Computed values

Within HSE06, Ga_{Hf}-W_{Hf} in ordered Hf0.5Zr0.5O2 (Pc, monoclinic) (an ordered alloy) (remark: some electrons of Ga_Hf–W_Hf(-4) may be the host's own; some electrons of Ga_Hf–W_Hf(-7) may be the host's own; Ga_Hf–W_Hf(-7) may not be converged; the host may rearrange around Ga_Hf–W_Hf(-7); a level of Ga_Hf–W_Hf may be missing) is found to have a transition level above valence band (-4/-7) of 5.40 eV and a transition level below conduction band (-4/-7) of 0.19 eV. CoAsO4 (C2/m, monoclinic) (+2.4% biaxial strain in the (100) plane) was studied in rVV10, where its calculated band gap equals 0.95 eV. Within PBEsol, NbAlC (P4/nmm, tetragonal) is found to have a formation energy of -0.28 eV per atom. HfNb3Sn2C2 (P3m1) was studied in r2SCAN, where its wavelength (dip in reflectance) equals 510 nm and its reflectance (dip in reflectance) equals 44 %. Within r2SCAN, Mg3(SO4)2(OH)2 (P4_32_12, tetragonal) is found to have an electrons per atom (filled shells, H 1s) of 0.3, a band centre from the valence band top (filled shells, H 1s) of -4.51 eV, an electrons per atom (filled shells, S 3p) of 1.2, a band centre from the valence band top (filled shells, S 3p) of -6.18 eV, an electrons per atom (filled shells, O 2p) of 5.1 and a band centre from the valence band top (filled shells, O 2p) of -2.66 eV. Within r2SCAN, SrMg5Ag2 (Immm, orthorhombic) is found to have a shear modulus of 17.6 GPa, a Young's modulus of 46.0 GPa, a Poisson ratio of 0.31, a density of 3.60 g/cm³, a hydrostatic bulk modulus of 39.7 GPa and a universal anisotropy index of 1.5. Within Stillinger-Weber (force field), ordered Hg0.4Zn0.6S (R3m, rhombohedral) is found to have a lowest optical phonon at the zone centre (negative if imaginary) of 33.77 cm⁻¹. Mg4LaGe3 (P4/mmm, tetragonal) was studied in r2SCAN+SOC, where its formation energy equals -0.49 eV per atom. monolayer GaTe on Al(111) was studied in r2SCAN+rVV10, where its unrelaxed work of separation equals 0.328 J/m², its spacing equals 3.37 Å and its work function of the contact equals 4.11 eV. Within r2SCAN, Ti2AlB6 (P6/mmm, hexagonal) is found to have a mean Bader charge (Ti) of 1.53 e, a mean Bader charge (Al) of 2.37 e and a mean Bader charge (B) of -0.90 e. Fr3NpF7 (Cm, monoclinic) was studied in r2SCAN+U, where its magnetisation equals 0.12 T. Within r2SCAN + spin-orbit coupling, Ag2HgGeTe2Se2 (C2, monoclinic) (remark: The undoped crystal's own electrons and holes change the coefficient by 10 μV/K or more up to 10¹⁸ per cm³ at 300 K, up to 10¹⁹ at 600 K and up to 10²⁰ at 900 K, and the second set's often at heavier doping and lower temperature too. Those values, of which some even have their sign reversed, hang on the gap, and on giving electrons and holes the same relaxation time. r2SCAN usually makes a gap too narrow. HSE06 gives these bands a gap of 0.46 eV) is found to have a undoped Seebeck coefficient (best conducting, 300 K) of -114 μV/K, a undoped Seebeck coefficient (best conducting, 600 K) of -83 μV/K, a undoped Seebeck coefficient (best conducting, 900 K) of -81 μV/K, a undoped Seebeck coefficient (second, 300 K) of -198 μV/K, a undoped Seebeck coefficient (second, 600 K) of -121 μV/K and a undoped Seebeck coefficient (second, 900 K) of -116 μV/K. Within r2SCAN, BaRuO4Cl (P-1, triclinic) is found to have a magnetisation of 0.078 T. Within r2SCAN+rVV10, CrSbSe3 (Pnma, orthorhombic) is found to have a shear modulus of 25.3 GPa, a Young's modulus of 63.1 GPa, a Poisson ratio of 0.25, a density of 5.80 g/cm³, a hydrostatic bulk modulus of 39.9 GPa and a universal anisotropy index of 0.78. Li2TlI3 (P-4m2) was studied in r2SCAN (remark: doubtful), where its hole mass (harmonic mean over directions) equals 1.179 m_e. LiCm2RuO6 (P2_1/c, monoclinic) was studied in r2SCAN shifted to the HSE06 gap, where its refractive index at long wavelengths equals 2.50, its electronic permittivity equals 6.27, its refractive index at 589 nm equals 2.82, its birefringence at long wavelengths equals 0.097, its birefringence at 589 nm equals 0.176 and its onset of direct absorption at 1 per μm equals 2.43 eV.